## trigonal RbK₃Te₂O₆ [P321, #150]
r2SCAN results
E_form: -1.6 eV/atom

## trigonal Ga₂Mg₂Se₃S₂ [P3̄m1, #164], T = 300 K
r2SCAN+rVV10 results
phonon frequency below which 50% of the heat is carried: 64 1/cm
phonon frequency below which 90% of the heat is carried: 105 1/cm

## orthorhombic VNb₂Ti₂B₆ [Cmmm, #65]
r2SCAN results
shortest B–B distance: 1.72 angstrom
NN Nb–B separation: 2.34 angstrom
NN Ti–B separation: 2.35 angstrom
NN V–B separation: 2.39 angstrom

## IrO₂(100)/hexagonal Co(0001) junction
r2SCAN+rVV10 results
work of separation: 3.56 J/m^2
minimum atom–atom distance between film and substrate: 1.92 angstrom
V_CPD: 1.23 eV

## monoclinic Au₃P₁₁ [Cm, #8]
HSE06 + spin-orbit coupling results
intrinsic S at 600 K: 221 uV/K
intrinsic S at 900 K: 168 uV/K

## Al₂O₃–SiO₂–ZrO₂ glass (53.8 mol% Al₂O₃, 38.5 mol% SiO₂, 7.7 mol% ZrO₂)
r2SCAN+rVV10 results
remark: a learned potential made the glass
volumetric mass density: 3.018 g/cm^3
Young's modulus E: 126 GPa
mean cation coordination number: 4.47
average bond length: 1.791 angstrom
energy of formation: -3.15 eV/atom

## Ca2MgPd3Sb4 [P-4m2], Cd substituting for Ca, 1 in 8
SG4 results
electronic density of states near the Fermi level (within about 0.4 eV): 0.376 states/eV per atom

## cubic Ir₅PdS₈ [F4̄3m, #216]
r2SCAN results
Im ε_inter at ħω = 3 eV: 15
Im ε_inter at ħω = 5 eV: 8.0